Simulation summary

DFT-r2SCAN predicts that SrMgSi2 (Pnma) has a single-crystal elastic constant C11 of 121 GPa, a single-crystal elastic constant C12 of 24.5 GPa, a single-crystal elastic constant C13 of 27.2 GPa, a single-crystal elastic constant C22 of 118 GPa, a single-crystal elastic constant C23 of 21.1 GPa and a single-crystal elastic constant C33 of 126 GPa. r2SCAN+rVV10 gives HfCl4 (P2/c) a single-crystal elastic constant C46 of -3.0 GPa. DFT-r2SCAN predicts that Ba2NbMoN5 (No. 36) has a single-crystal elastic constant C11 of 214 GPa, a single-crystal elastic constant C12 of 67.6 GPa, a single-crystal elastic constant C13 of 40.8 GPa, a single-crystal elastic constant C22 of 110 GPa, a single-crystal elastic constant C23 of 83.9 GPa and a single-crystal elastic constant C33 of 113 GPa. DFT-r2SCAN predicts that Sr6Ag2Ga (No. 69) has a single-crystal elastic constant C44 of 11.7 GPa, a single-crystal elastic constant C55 of 21.1 GPa and a single-crystal elastic constant C66 of 11.2 GPa. DFT-r2SCAN predicts that Hf3VRh2 (No. 123) has a single-crystal elastic constant C11 of 218 GPa, a single-crystal elastic constant C12 of 145 GPa, a single-crystal elastic constant C13 of 112 GPa, a single-crystal elastic constant C33 of 264 GPa, a single-crystal elastic constant C44 of 56.9 GPa and a single-crystal elastic constant C66 of 70.5 GPa. DFT-r2SCAN gives SrY3Al8 (R3m) a single-crystal elastic constant C11 of 150 GPa, a single-crystal elastic constant C12 of 38.3 GPa, a single-crystal elastic constant C13 of 39.2 GPa, a single-crystal elastic constant C33 of 146 GPa, a single-crystal elastic constant C44 of 60.3 GPa and a single-crystal elastic constant C14 of 6.0 GPa. DFT-r2SCAN predicts that K3Gd(PO4)2 (No. 11) has a single-crystal elastic constant C46 of 0.0 GPa. DFT-r2SCAN gives Na5CuO2Se (No. 123) a single-crystal elastic constant C11 of 75.0 GPa, a single-crystal elastic constant C12 of 10.8 GPa, a single-crystal elastic constant C13 of 24.9 GPa, a single-crystal elastic constant C33 of 91.4 GPa, a single-crystal elastic constant C44 of 12.3 GPa and a single-crystal elastic constant C66 of 18.6 GPa. r2SCAN+U gives La5W2O12 (No. 12) a single-crystal elastic constant C11 of 260 GPa, a single-crystal elastic constant C12 of 95.5 GPa, a single-crystal elastic constant C13 of 120 GPa, a single-crystal elastic constant C22 of 250 GPa, a single-crystal elastic constant C23 of 90.4 GPa and a single-crystal elastic constant C33 of 235 GPa. r2SCAN+rVV10 predicts that MgAs2 (P21/c) has a single-crystal elastic constant C46 of 3.1 GPa. DFT-r2SCAN predicts that NbZnGa (No. 38) has a single-crystal elastic constant C11 of 258 GPa, a single-crystal elastic constant C12 of 101 GPa, a single-crystal elastic constant C13 of 101 GPa, a single-crystal elastic constant C22 of 298 GPa, a single-crystal elastic constant C23 of 80.8 GPa and a single-crystal elastic constant C33 of 311 GPa. DFT-r2SCAN gives Sc3CAs (Cmcm) a single-crystal elastic constant C44 of 79.1 GPa, a single-crystal elastic constant C55 of 82.3 GPa and a single-crystal elastic constant C66 of 86.7 GPa. DFT-r2SCAN predicts that CaAu4As2 (R-3m) has a single-crystal elastic constant C11 of 124 GPa, a single-crystal elastic constant C12 of 108 GPa, a single-crystal elastic constant C13 of 42.6 GPa, a single-crystal elastic constant C33 of 87.7 GPa, a single-crystal elastic constant C44 of 9.9 GPa and a single-crystal elastic constant C14 of -1.4 GPa. DFT-r2SCAN gives La3AgZn (No. 63) a single-crystal elastic constant C11 of 69.7 GPa, a single-crystal elastic constant C12 of 27.0 GPa, a single-crystal elastic constant C13 of 21.2 GPa, a single-crystal elastic constant C22 of 46.8 GPa, a single-crystal elastic constant C23 of 27.6 GPa and a single-crystal elastic constant C33 of 69.0 GPa. DFT-r2SCAN predicts that Ca2ZnO3 (Cmc21) has a single-crystal elastic constant C11 of 147 GPa, a single-crystal elastic constant C12 of 116 GPa, a single-crystal elastic constant C13 of 63.0 GPa, a single-crystal elastic constant C22 of 151 GPa, a single-crystal elastic constant C23 of 68.7 GPa and a single-crystal elastic constant C33 of 135 GPa. DFT-r2SCAN predicts that TaMo3B2C2 (No. 38) has a single-crystal elastic constant C11 of 613 GPa, a single-crystal elastic constant C12 of 217 GPa, a single-crystal elastic constant C13 of 173 GPa, a single-crystal elastic constant C22 of 599 GPa, a single-crystal elastic constant C23 of 179 GPa and a single-crystal elastic constant C33 of 631 GPa.